- SrMgAu2Ge2 (space group P-3m1): r2SCAN intraband plasma frequency 4.53 eV, root-mean-square Fermi velocity 6.94 ×10⁵ m/s, bulk resistivity × electron mean free path 17.2 ×10⁻¹⁶ Ω m², ħω_p,min 4.08 eV, highest plasma frequency ωp in any direction 4.74 eV, ρ × λ (best axis) 16.2 ×10⁻¹⁶ Ω m²
- Ag2Zn5Ga4 (space group C2/m): r2SCAN width of the hyperbolic region 0.00 eV, average interband dielectric loss factor ε″ over the 800–2500 nm band 86
- Pd5Se8 (space group F-43m): r2SCAN, for the best-conducting or the mean polarisation (remark: above a zero of ε1 at 0.19 eV that is too damped to count) lowest plasmon energy for the electric field along the most conductive direction or averaged over directions 19.13 eV
- NbWS3Se (space group P3m1): rVV10 incompressibility 54 GPa
- Mo2P3 (space group C2/m): r2SCAN number of 4d electrons per molybdenum atom in filled states 5.4, DOS-weighted average of E − EF over occupied Mo 4d states -3.01 eV, number of 3p electrons per phosphorus atom in filled states 3.4, DOS-weighted average of E − EF over occupied P 3p states -3.84 eV
- Sc6FeCo (space group I4/mmm): r2SCAN with spin–orbit coupling μ_orb of Co (spins ∥ c) 0.044 μ_B, Co orbital moment for magnetization along the a axis 0.046 μ_B
- Zr3Fe8Si (space group R3m): r2SCAN formation energy from the elements -0.16 eV/atom
- Zr4SiC2As (space group P-6m2): r2SCAN incompressibility 162 GPa
- CuAu-I ordered In0.5Ga0.5As (space group P-4m2), Sn_In-V_In, ordered alloy phase: HSE06 (remark: Sn_In–v_In can rearrange into a lower defect; shallow levels aren't counted) most positive stable charge state 0 e, minimum stable defect charge q -2 e
- monoclinic benzene (C6H6): r2SCAN+D3(BJ) electron band mass 1.42 m_0
- Sr2MnScSe5 (space group Cmc21): r2SCAN+rVV10 formation energy from the elements -1.78 eV/atom
- LaMoN3 (space group C2/c), mobile electrons: HSE06 with spin–orbit coupling peak thermoelectric power factor per relaxation time at 300 K 14 ×10¹⁰ W/(m K² s), peak thermoelectric power factor per relaxation time at 600 K 18 ×10¹⁰ W/(m K² s), peak thermoelectric power factor per relaxation time at 900 K 21 ×10¹⁰ W/(m K² s)
- Cu2CdSnSe2S2 (space group C2): HSE06 with spin–orbit coupling σ/τ (undoped, best-conducting axis, 600 K) 0.0014 ×10¹⁸ per Ω m s, σ/τ (undoped, best-conducting axis, 900 K) 0.038 ×10¹⁸ per Ω m s, undoped σ/τ along the second-best conducting axis at 600 K 0.0012 ×10¹⁸ per Ω m s, undoped σ/τ along the second-best conducting axis at 900 K 0.035 ×10¹⁸ per Ω m s, lowest principal conductivity over scattering time at 600 K without doping 0.0012 ×10¹⁸ per Ω m s, lowest principal conductivity over scattering time at 900 K without doping 0.034 ×10¹⁸ per Ω m s
- Sc3GaO6 (space group Cmc21), at 600 kelvin: r2SCAN frequency at which the normalised accumulated lattice thermal conductivity for 100 nm crystallites reaches 50% 89 cm^-1, frequency at which the normalised accumulated lattice thermal conductivity for 100 nm crystallites reaches 90% 324 cm^-1
- ordered ZrS1.5Te0.5 (space group P3m1): r2SCAN+rVV10 (remark: without LO-TO splitting) ω_max(Γ) 329 cm^-1
- C18H12N6 (space group P-1): r2SCAN+rVV10 Bader volume averaged over C sites 9.6 Å³, Bader volume averaged over H sites 6.0 Å³, Bader volume averaged over N sites 15.6 Å³